Crystal  Symmetry  Method  Isochoric specific heat at 298 K [J/(g K)]
BaCa2As2  P-3m1, trigonal  r2SCAN+rVV10  0.326